{"compound": "hexagonal In2TeSe", "space_group": "P-6m2, No. 187", "method": "r2SCAN and r2SCAN+rVV10", "low-frequency dielectric constant": 10.8}
{"compound": "monoclinic RbZnInAs2", "space_group": "C2/m, No. 12", "method": "HSE06", "lattice parameter a [Å]": 13.87, "cell length b [Å]": 4.314, "c lattice constant [Å]": 10.01, "theoretical density [g/cc]": 4.659, "average nearest-neighbour interatomic distance [Å]": 2.766, "conventional unit-cell parameter β [°]": 98.44}
{"compound": "monoclinic Nb3Pt4Al2", "space_group": "C2/m, No. 12", "method": "r²SCAN", "heat of formation [eV atom⁻¹]": -0.84}
{"compound": "GdWO4Cl", "space_group": "C2/m", "system": "at 300 K", "method": "r²SCAN", "median MFP of heat-carrying phonons [nm]": 14, "median group velocity of heat-carrying phonons [km s⁻¹]": 2.3, "median lifetime of heat-carrying phonons [ps]": 5.7}
{"compound": "orthorhombic Sc2FeRhGa4", "space_group": "Amm2, No. 38", "method": "r²SCAN", "average volume of scandium atoms by Bader partitioning [Å^3]": 11.5, "average volume of iron atoms by Bader partitioning [Å^3]": 16.1, "average volume of rhodium atoms by Bader partitioning [Å^3]": 21.0, "average volume of gallium atoms by Bader partitioning [Å^3]": 17.6}
{"compound": "orthorhombic NaCdInBr4", "space_group": "Pnma, No. 62", "method": "r²SCAN", "rigidity modulus [GPa]": 9, "Young's modulus (Y) [GPa]": 23}
{"compound": "rhombohedral SrCaF4", "space_group": "R-3m, No. 166", "system": "native strontium interstitial", "method": "DD-RSH-CAM", "remark": "further charges may be stable", "(+2/+1) level relative to the valence band maximum [eV]": 11.10, "(+2/+1) level's depth below the conduction band minimum [eV]": 1.87, "(+1/0) level relative to the valence band maximum [eV]": 11.40, "donor ionization energy (+1/0) [eV]": 1.57}
{"compound": "cubic ScRu3C", "space_group": "Pm-3m, No. 221", "method": "r²SCAN", "Raman efficiency of the strongest peak [×10⁻⁹ per cm per sr]": 0, "combined scattering efficiency of all Raman-active modes [×10⁻⁹ per cm per sr]": 0}
{"compound": "monoclinic RuSi", "space_group": "P2_1/c, No. 14", "system": "99Ru Mössbauer spectrum", "method": "r²SCAN", "Ru isomer shift relative to Ru metal [mm/s]": -0.38, "Ru quadrupole coupling constant [mm/s]": 0.54, "V_zz(Ru) [×10²¹ V/m²]": 7.03, "η of the EFG at Ru": 0.43}
{"compound": "tetragonal LaMg4Rh2", "space_group": "P4_2/mnm, No. 136", "method": "r²SCAN", "imaginary part of the dielectric constant due to interband transitions at 0.5 eV": 96, "imaginary part of the dielectric constant due to interband transitions at 0.75 eV": 62, "imaginary part of the dielectric constant due to interband transitions at 1 eV": 40, "imaginary part of the dielectric constant due to interband transitions at 1.25 eV": 36, "imaginary part of the dielectric constant due to interband transitions at 1.5 eV": 30, "imaginary part of the dielectric constant due to interband transitions at 2 eV": 18}
{"compound": "SrAs", "space_group": "P-62m", "system": "at 300 K", "method": "r2SCAN+rVV10", "size of cubic forces relative to harmonic forces in per cent for classical thermal motion": 21, "percent of heat-carrying phonon scattering due to four-phonon processes": 7, "percentage contribution of tunneling to thermal conductivity": 5}
{"compound": "monoclinic CuMgNiCoSe4", "space_group": "P2_1/m, No. 11", "method": "r2SCAN+rVV10", "maximum on-site magnetic moment [μ_B]": 0.80, "J_s [T]": 0.00, "magnitude of the spin polarization at the Fermi level [%]": 0.00}